W2MoO9 (P-1, No. 2) by r2SCAN+U → total magnetic moment 0.00 μB per formula unit
BaCdSb2 (I4/mmm, No. 139) by r²SCAN → magnetic moment per formula unit 0.00 μB
thorium(IV) silicate (P21/c, No. 14) by r²SCAN → magnetic moment per formula unit 0.00 μB
WMn2Ga (P4/mmm, No. 123) by r²SCAN (remark: another spin order may be lower) → total magnetic moment 5.31 μB/formula unit
CeCuOS (P4/nmm, No. 129) by HSE06 → net moment 1.0 μB/formula unit
TiHf2NbO8 (P2, No. 3) by PBEsol (remark: another spin order may be lower) → magnetic moment 0.70 μB per formula unit
β-rhenium(IV) oxide by r²SCAN → total spin moment 0.00 μB per formula unit
MnPd3Ge2 (Pnma) by r²SCAN (remark: the magnetic order is undecided) → M_tot 3.97 μB per formula unit
LiErS2 (R-3m, No. 166) by r²SCAN (remark: 4f moments left out) → magnetic moment 0.00 μB/formula unit
ThIrSe (P4/nmm, No. 129) by r²SCAN → total spin moment 0.00 μB per formula unit
CrNbCSi (R3m, No. 160) by r²SCAN (remark: another spin order may be lower) → total magnetic moment 2.00 μB per formula unit
Pd4Co2Si3 (Amm2, No. 38) by PBE (remark: another spin order may be lower) → magnetic moment per formula unit 0.77 μB
TlNiCl3 (Pm-3m, No. 221) by r2SCAN+U → magnetic moment 0.00 μB per formula unit
CuAsO4 (C2/c, No. 15) by r2SCAN+rVV10 → total spin moment 0.00 μB per formula unit
RhSi4O10 (P4/ncc, No. 130) by HSE06+D3 (remark: another spin order may be lower) → net magnetisation per formula unit 3.0 Bohr magnetons
Mn3Fe3Ga2 (C2/m) by optB86b-vdW (remark: another spin order may be lower) → total magnetic moment 9.89 μB per formula unit
Li2CaMg2GeTe2 (R-3m, No. 166) by r2SCAN+rVV10 → magnetic moment per formula unit 0.00 μB
BaOsO3 (R-3m, No. 166) by PBE → total spin moment 0.00 μB per formula unit
Ca3TaO6 (C2/m, No. 12) by r²SCAN → total magnetic moment 1.0 μB/formula unit
BeMn3Se4 (R3m) by r2SCAN+rVV10 (remark: not the ground state) → magnetic moment 15.00 μB/formula unit
PbSnGeTe3 (P3m1, No. 156) by r2SCAN+rVV10 → M_tot 0.00 μB per formula unit
Fe4Rh (I4/m, No. 87) by r²SCAN → total magnetic moment 12.17 μB per formula unit
TiReFeNi (P4mm, No. 99) by PBE (remark: another spin order may be lower) → total spin moment 1.46 μB/formula unit
CaReO3 (R-3c, No. 167) by r²SCAN → M_tot 0.00 μB per formula unit
Nb6Mo4CoRu (I4/mmm, No. 139) by SCAN+rVV10 (remark: another spin order may be lower) → magnetic moment 1.44 μB/formula unit
LaGdCl6 (R3) by r²SCAN (remark: the magnetic order is undecided) → total spin moment 7.00 μB/formula unit
CeTi2Si2C (P4/mmm, No. 123) by r²SCAN → net moment 0.00 μB/formula unit
Ag3TcI2Cl6 (C2/m, No. 12) by r2SCAN+rVV10 → net magnetisation per formula unit 2.01 Bohr magnetons
Y2HfSi (P4/nmm, No. 129) by r²SCAN (remark: the magnetic order is undecided) → total magnetic moment per formula unit 0.00 μB
PdPt2P6 (P21/c, No. 14) by r2SCAN+rVV10 → net moment per formula unit 0.00 μB
Mn2PBr (P3m1, No. 156) by LDA → total magnetic moment per formula unit 0.21 μB
Co2Ni2ZnSi5 (P-3m1, No. 164) by PBEsol → magnetic moment per formula unit 0.00 μB